Computed values

| Crystal | Space group | Functional | Computed onset above band gap [eV] | Onset of direct absorption at 10 per μm [eV] | Direct absorption at 589 nm [per μm] | Efficiency of an ideal solar cell 0.5 μm thick by direct absorption [%] |
|---|---|---|---|---|---|---|
| BaSrYWO6 | P-1, no. 2 | r2SCAN+U shifted to the HSE06 gap | 0.38 | 1.69 | 6.4 | 17.4 |